crystal	space group	functional	remark	result
Al3Ga2Sb5	R3m	SG4	-	cell volume (hexagonal axes) 865.3 Å³; number of atoms in the cell 30; volume per atom 28.84 Å³
InK6S4	P63mc	r2SCAN+rVV10	-	cell volume (22 atoms) 677.4 Å³
In2CrO6	P-31m	PW91	-	cell volume (9 atoms) 105.1 Å³; volume per atom 11.68 Å³
SnZnNa2Se2S2	C2	PBEsol	-	cell volume 418.3 Å³; number of atoms in the cell 16
RbAu (rubidium auride)	Pm-3m	PET-OMat-S (machine-learned potential)	-	cell volume 73.91 Å³; number of atoms in the cell 2
Ti2GeC	R-3m	HSE06	-	cell volume (hexagonal axes, Z = 3) 158.9 Å³; volume per atom 13.24 Å³
SnAl4Ni15	P4/mmm	r²SCAN	-	cell volume (Z = 1) 225.8 Å³; volume per atom 11.29 Å³
BaCsTeF	P4/nmm	SevenNet-0 (machine-learned potential)	doubtful: it relaxed to a cell whose proportions differ from the given one's by over 8%	cell volume (Z = 2) 280.6 Å³
MoSc2O6	C2/c	r²SCAN	-	cell volume 418.3 Å³; number of atoms in the cell 36
GaIn3SbAs3	Pm	LDA	-	cell volume 221.2 Å³; number of formula units Z 1; volume per atom 27.65 Å³
AgPF6 (silver(I) hexafluorophosphate)	Fm-3m	r²SCAN	-	cell volume 539.8 Å³; number of atoms in the cell 32
MgSr2BaSi2O8	P-3m1	rigid-ion Morse (force field)	-	cell volume 190.3 Å³; number of formula units Z 1
AuNaSe	Cmme	r²SCAN	-	cell volume (Z = 4) 316.8 Å³; volume per atom 26.40 Å³
Gd5Si3	P63/mcm	revPBE+D3	-	cell volume 384.2 Å³; number of formula units Z 2
W2S3Te	Cm	rVV10	-	cell volume (12 atoms) 248.3 Å³
HAlO2	Pmn21	SCAN	-	cell volume (8 atoms) 55.72 Å³